When Ti2VIr3 [Pmmm] is calculated with r2SCAN meta-GGA, the magnetic moment per formula unit is 0.79 μB.
We ran r2SCAN meta-GGA on cobalt scandium vanadium nitride (CoSc2VN4) [P-1] and found that its magnetic moment per formula unit is 0.00 μB.
We ran r2SCAN+rVV10 on In2GaAlO6 [P-6m2] and found that its magnetic moment per formula unit is 0.00 μB.
We ran DFT (PBEsol) on cesium gadolinium sulfide (CsGdS2) [P63/mmc] (remark: other calculations of this phase find no net moment) and found that its magnetic moment per formula unit is 7.00 μB.
We ran DFT (PBEsol) on LaPrNi4In2 [C2/m] (remark: another spin order may be lower) and found that its magnetic moment per formula unit is 2.00 μB.
When calcium palladium oxide (CaPd2O4) [I41/a] is calculated with r2SCAN meta-GGA, the magnetic moment per formula unit is 1.41 μB.
When alpha-magnesium hydride is calculated with r2SCANh, the magnetic moment per formula unit is 0.00 μB.
We ran r2SCAN meta-GGA on the Li-Rh-In compound Li6Rh2In [R-3m] and found that its magnetic moment per formula unit is 0.00 μB.
We ran r2SCAN+U on LiMgNiF6 [Cmm2] (remark: the magnetic order is undecided) and found that its magnetic moment per formula unit is 0.00 μB.
We ran r2SCAN+rVV10 on potassium magnesium phosphate [Pna21] and found that its magnetic moment per formula unit is 0.00 μB.
We ran r2SCAN+U on Ba2CoSiO6 [P21] and found that its magnetic moment per formula unit is 0.00 μB.
We ran HSE06 hybrid DFT on CeCoIn5 [P4/mmm] (remark: in its own antiferromagnetic order) and found that its magnetic moment per formula unit is 0.00 μB.
We ran PBE+U on manganese niobium oxide (Mn3Nb2O8) [C2/c] and found that its magnetic moment per formula unit is 0.00 μB.
We ran PBE0 on barium lanthanum palladium fluoride (Ba3La8PdF32) [P1] and found that its magnetic moment per formula unit is 0.00 μB.
We ran r2SCAN meta-GGA on the Mn-Al-Sn compound MnAlSn [Cmcm] and found that its magnetic moment per formula unit is 0.00 μB.
We ran r2SCAN+rVV10 on platinum indium telluride (PtIn2Te5) [R-3m] and found that its magnetic moment per formula unit is 0.00 μB.